At the r2SCAN+rVV10 level, rhombohedral Ta₂SnIn₂O₆ in R3̄ shows a conventional cell volume (hexagonal axes, 33 atoms) of 527.0 Å³.

According to r2SCANh, Cs3(P2O2F10)(PF6) in P-1 has a conventional cell volume of 390.7 Å³ and a number of formula units Z of 1.

At the r²SCAN level, TaVMo2 in Cmmm shows a conventional cell volume of 124.4 Å³, a number of formula units Z of 2 and a volume per atom of 15.55 Å³.

At the PET-MAD-S 1.6 (machine-learned potential) level, monoclinic CsAsF₄ in C2 shows a conventional cell volume of 255.2 Å³ and a number of atoms in the cell of 12.

According to PBEsol, hexagonal Pt₂SrCaO₆ in P6̄m2 has a conventional cell volume of 134.7 Å³ and a number of formula units Z of 1.

At the optB86b-vdW level, BiGaS3 in Ama2 shows a conventional cell volume (20 atoms) of 513.4 Å³.

At the r²SCAN level, tetragonal AgPd₆Gd in P4/mmm shows a conventional cell volume of 131.8 Å³ and a number of atoms in the cell of 8.

At the OFR2 level, hexagonal CaP in P6̄m2 shows a conventional cell volume (Z = 2) of 94.42 Å³.

According to r2SCAN+rVV10, tetragonal MgBiLiO₄ in P4₁22 has a conventional cell volume of 332.6 Å³ and a number of atoms in the cell of 28.

At the r²SCAN level, orthorhombic ZnBe₂Br₆ in C222 shows a conventional cell volume of 614.7 Å³ and a number of formula units Z of 2.

At the PBEsol level, NaCuBr2 in R-3m shows a conventional cell volume (hexagonal axes, 12 atoms) of 261.4 Å³.

According to r2SCAN+SOC, tetragonal ScLa₄ in I4/m has a conventional cell volume (10 atoms) of 342.6 Å³.